First-principles data

Task: estimate the r2SCAN+rVV10 result for K3FeSe3 (P21/c).
Answer: E(VB) − E(VB−1) in the spin channel of the valence-band maximum 0.00 eV

Q: What does r2SCAN+U give for Mg$_{14}$NiCoO$_{16}$ (P4/mmm, no. 123)?
A: The E(VB) − E(VB−1) in the spin channel of the valence-band maximum is 0.00 eV.

Task: estimate the r2SCAN+rVV10 result for Na$_2$Ca$_3$PaSe$_6$ (C2/m, no. 12).
Answer: E(VB) − E(VB−1) in the spin channel of the valence-band maximum 1.70 eV and energy offset to the valence-band maximum of the other spin channel 1.62 eV

Q: What does r2SCAN+rVV10 give for NaHg$_2$OsO$_4$ (I$\bar{4}$m2, no. 119)?
A: The E(VB) − E(VB−1) in the spin channel of the valence-band maximum is 0.96 eV.

Q: What does r2SCAN+rVV10 give for Ba3NpS6 (R-3c)?
A: The E(VB) − E(VB−1) in the spin channel of the valence-band maximum is 0.14 eV.

Task: estimate the r2SCAN+U result for Rb$_3$MgMn$_2$F$_9$ (P$\bar{3}$m1, no. 164).
Answer: E(VB) − E(VB−1) in the spin channel of the valence-band maximum 0.00 eV

Q: What does r2SCAN+U give for Sr$_3$ScCrO$_6$ (R$\bar{3}$c, no. 167)?
A: The E(VB) − E(VB−1) in the spin channel of the valence-band maximum is 0.00 eV.

Q: What does r2SCAN+U give for CuFe2(AsO4)2(OH)2 (P-1)?
A: The E(VB) − E(VB−1) in the spin channel of the valence-band maximum is 0.01 eV.